Simulation summary

## NpS2 [P4/nmm]
OFR2 results
D(E) averaged from about 0.4 eV below to about 0.4 eV above EF: 1.291 states/eV per atom
electron spin polarization in an energy window around EF: 76.23 %
maximum site-projected spin moment: 3.486 μB

## Sr2CaCu2 [P4/mbm]
r²SCAN results
σ_abs/V for a small spherical nanoparticle in water at λ = 400–700 nm: 39 μm²/μm³
σ_abs/V for a small spherical nanoparticle in water at λ = 700–1350 nm: 5.4 μm²/μm³

## Nb2FePtSn2 [I-42d], (100) plane strained biaxially by -3%
GGA-PBEsol results
lowest Γ-point phonon frequency excluding acoustic modes (imaginary reported as negative): 99.93 1/cm

## Zr3AlC2 MAX phase [P63/mmc]
r²SCAN+rVV10 results
net magnetic moment μ: 0.00 μB/atom

## Zr2V4Zn3N3 [C2/c]
r²SCAN results
C11: 355 GPa
C12: 91.5 GPa
C13: 103 GPa
C22: 341 GPa
C23: 110 GPa
C33: 309 GPa

## K5H3F2 [C2/m]
r²SCAN+SOC results
computed band-gap energy: 4.34 eV

## CrNi2Rh [P4/mmm]
r²SCAN results
Cr 3d PDOS per atom integrated over occupied states: 5.0
mean energy of the filled chromium 3d states measured from the Fermi level: -2.48 eV
Ni 3d PDOS per atom integrated over occupied states: 8.8
mean energy of the filled nickel 3d states measured from the Fermi level: -2.17 eV
Rh 4d PDOS per atom integrated over occupied states: 8.3
mean energy of the filled rhodium 4d states measured from the Fermi level: -3.20 eV

## Li2MgN2H2 [Pbcn]
r²SCAN results
hole effective mass along c: 0.72 m0
hole effective mass along b: 1.9 m0
effective hole mass parallel to a: 2.6 m0

## ErCo3B2 [P6/mmm]
r²SCAN results
remark: metallic, and in good metals electrons carry most of the heat
Pugh's ratio B/G: 1.52
vl: 6.51 km s⁻¹
transverse sound velocity: 3.86 km s⁻¹
mean sound speed: 4.27 km s⁻¹
Debye temperature: 580 K
minimal lattice thermal conductivity (k_min): 1.6 W/mK

## Sc3MgIn4 [I4/mmm]
r²SCAN results
formation energy per atom: -0.47 eV atom⁻¹

## MgZnSb2O7 [C2]
PBEsol+D3(BJ) results
mean high-frequency relative permittivity: 3.746
n∞ (orientational average): 1.935

## Cr12Al17 [I-43m]
r²SCAN results
density of states at the Fermi level: 0.49 per eV per atom

## WTeSe on Mo0.5W0.5S2
r²SCAN+rVV10 with HSE06 band edges results
remark: this method failed a lab check: barrier for holes
valence-band offset (Mo0.5W0.5S2 minus WTeSe): -0.665 eV

## Al2BiP [I-42d]
HSE results
HSE06 hole complexity factor: 0.9
minimum effective mass of holes over all directions at the HSE06 level: 0.35 m0
largest eigenvalue of the HSE06 hole effective mass tensor: 0.75 m0
min[E_VB1(k) − E_VB2(k)] for the top two valence bands near the VBM (HSE06): 0.08 eV
assured hole complexity factor calculated with the HSE06 hybrid functional: 0.9
assured hole DOS mass mdh calculated with the HSE06 hybrid functional: 0.51 m0

## Li4ZnSeO6 [C2]
r²SCAN shifted to the HSE06 gap results
direct absorption onset at α = 1 μm⁻¹: 5.03 eV
computed offset of the absorption onset above the band gap: 0.83 eV
direct absorption onset at α = 10 μm⁻¹: 5.45 eV
direct absorption coefficient at 589 nm: 0.00 per μm
ideal solar cell efficiency η (thickness L = 0.5 μm, direct absorption): 0.0 %

## C17H15ClCuN2O2 [P-1]
r²SCAN+rVV10 results
net magnetic moment μ: 0.00 μB/atom

## HoMnB4 [Pbam]
r²SCAN results
total magnetic moment μ_tot excluding 4f electrons: 0.00 μB per formula unit

## Sc2AgC [R-3m]
r²SCAN results
mean atoms-in-molecules (AIM) basin volume for Sc: 11.0 Å³
mean atoms-in-molecules (AIM) basin volume for Ag: 29.0 Å³
mean atoms-in-molecules (AIM) basin volume for C: 17.8 Å³

## GdAl0.5Sc0.5O3 [Pnma], random alloy
r²SCAN results
volume per atom: 11.5 Å3/atom

## Hg3Ga3Sb2AsTe3 [Cm]
optB88-vdW results
remark: doubtful: it includes the strain energy of another functional's geometry
formation energy per atom: -0.18 eV atom⁻¹

## DyCo2BC [I4mm]
HSE results
computed band-gap energy: 0.00 eV

## Si3P4 [P63/m]
r²SCAN results
density: 2.297 g/cm3
average nearest-neighbor distance: 2.231 Å
unit-cell edge length a: 9.768 Å
lattice parameter c: 3.643 Å
avg. NN distance at the P site (3 neighbors): 2.233 Å

## SrHgGeSe4 [Ama2], (100) facet, top layer half a plane of Sr, then Se
r²SCAN+rVV10 results
vertical relaxation of surface strontium (negative towards the centre of the slab): -0.67 Å

## Cd27Be6Ga2S35 [P1]
r²SCANh results
formation energy per atom: -0.86 eV atom⁻¹